Calculated properties

Within r2SCAN+rVV10 with HSE06 band edges, the SiC2N4(100) (Pn-3m)/Ca2Ge(100) (Pnma) heterojunction is found to have an Ev(SiC2N4) - Ev(Ca2Ge) of -4.12 eV and an Ec(SiC2N4) - Ec(Ca2Ge) of 0.750 eV.
lanthanum aluminum fluoride (LaAlF6) (Fm-3m, No. 225) (+1% uniaxial strain along [110]) was studied in HSE06+BSE (remark: doubtful), where its binding energy of the lowest zero-momentum exciton equals 2.869 eV, its spectral position of the lowest-energy bright exciton equals 6.557 eV and its 589 nm refractive index with excitonic contributions included equals 1.417.
rubidium sodium thorium sulfide (Rb2Na2ThS4) (C2/m, No. 12) was studied in r2SCAN+rVV10, where its theoretical direct band gap with SOC equals 3.07 eV.
Within DFT-PBEsol, gold tin antimonide (Au6SnSb) (Fm-3m, No. 225) is found to have an average volume per atom of 18.7 Å³ per atom.